DFT results

formula & theory & result \\
\hline
fcc Ag(111)/trigonal SrGeTeO$_{6}$(0001) interface & r2SCAN+rVV10 & shortest film–substrate distance 2.78 Å; interface dipole (ID) 2.22 eV \\
P3121 GeO2(10-10) on R-3c InF3(01-12) & r2SCAN+rVV10 & shortest film–substrate distance 1.78 Å \\
monoclinic Nb$_{2}$Se(001)/orthorhombic Ba$_{2}$ZnSb$_{2}$(010) interface & r2SCAN+rVV10 & shortest film–substrate distance 3.13 Å; interface dipole (ID) 0.902 eV \\
tetragonal BaNb$_{4}$O$_{6}$(001)/cubic ZnSe(110) interface & r2SCAN+rVV10 & shortest film–substrate distance 2.76 Å; interface dipole (ID) -1.63 eV \\